First-principles data

Crystal  Symmetry  Theory  Result
FeIrAl₂  Fm3̄m  r2SCAN  unit cell volume (16 atoms) 203.4 Å³
GaAl  R3̄m  PBE  unit cell volume (hexagonal axes) 104.5 Å³; number of formula units Z 3
Ti₂CN  P6̄m2  PET-OMAD-S (machine-learned potential)  unit cell volume (4 atoms) 45.52 Å³
Li₂Sr₃B₂₆  Pbam  r2SCAN  unit cell volume (62 atoms) 605.1 Å³